Computed values

| Formula | Space group | Functional | Remark | Energy of formation [eV per atom] | measured |
|---|---|---|---|---|---|
| SbAl3N2P2 | P3m1 | MACE-MPA-0 (machine-learned potential) | - | -0.47 | - |
| Ag2CdGeTe2Se2 | C2 | PBEsol | - | -0.18 | - |
| cupric selenate (CuSeO₄) | C2/c | r2SCAN+U | - | -0.79 | CuSeO4 (phase not stated): formation enthalpy = -480.33 kJ/mol (single crystal, 298 K, solution calorimetry) |
| AlB₂Zr₂ | Cmmm | r2SCAN | - | -0.78 | - |
| CuO₄Sc₂ | P2₁/m | r2SCAN | - | -2.83 | - |
| K3Au7 | Cmmm | r2SCAN | - | -0.31 | - |
| LaYRu4P4 | P4/mmm | r2SCAN | - | -1.15 | - |
| B₂GeMo₆ | P312 | PBEsol | - | 0.22 | - |
| BCaPt₃ | P6̄m2 | r2SCAN | - | -0.80 | - |
| LaAlO3 | Cmcm | r2SCAN | - | -3.57 | LaAlO3 (perovskite, R-3c): formation enthalpy = -1801.6 kJ/mol, or -3.7345 eV/atom (298 K) |
| antimony(III,V) oxide (SbO₂) | R3m | r2SCAN | - | -1.35 | Sb2O4 (phase not stated): formation enthalpy = -907.5 kJ/mol, or -1.568 eV/atom (298 K) |
| Cl₄NaOOs | C2/m | rev-vdW-DF2 | - | -1.09 | - |
| N₄Nb₂TaTi | P3m1 | PET-MAD-S 1.6 (machine-learned potential) | - | -1.49 | - |
| Hf₂Pt₂Sc | P4/mbm | r2SCAN | - | -0.98 | - |
| Cl₄H₂KRb | I422 | r2SCAN | - | -1.44 | - |
| LuPdCuSn | F-43m | r2SCAN+SOC | - | -0.63 | - |
| TiTaC | F-43m | r2SCAN | - | -0.64 | - |
| Bi₃OSr₅ | I4/mcm | r2SCAN+rVV10 | - | -1.56 | - |
| Pt₈Zr | I4/mmm | r2SCAN | - | -0.55 | - |
| MoPt4 | I4/mmm | r2SCAN+SOC | doubtful: it includes the strain energy of another functional's geometry | -0.20 | - |
| Lu₆S₁₂Te | R3̄ | SOGGA | - | -1.52 | - |
| Al₃Pt₃Ti₂ | R3̄m | PET-OMat-S (machine-learned potential) | - | -0.73 | - |
| GaLiO₄Zn₂ | I4̄2m | r2SCAN | - | -1.94 | - |
| Ca₂Ga₂H₂O₈Si | I4̄2m | r2SCAN | - | -2.48 | - |
| PtS₆SnV | Cm | N12 | doubtful: it includes the strain energy of another functional's geometry | -0.33 | - |
| WZrSe3Te | P-3m1 | SevenNet-l3i5 (machine-learned potential) | doubtful: it includes the strain energy of another functional's geometry | -0.73 | - |
| Al₂Fe₂InMn | I4/mmm | MACE-MPA-0 (machine-learned potential) | doubtful: it relaxed to a cell whose proportions differ from the given one's by over 8% | -0.06 | - |
| Mn₃O₆W | R3̄ | HSE06 | - | -2.05 | - |
| GaAl3PSb3 | Cm | PBEsol+D3(BJ) | doubtful: it includes the strain energy of another functional's geometry | -0.11 | - |
| chromous fluoride (CrF₂) | P2₁/c | BLYP | - | -2.42 | formation enthalpy = -757 kJ/mol (298 K) |
| LaAg3Si2 | Cmmm | HSE06 | - | -0.18 | - |
| Zr3Pt3Zn2Al | Amm2 | r2SCAN | - | -0.99 | - |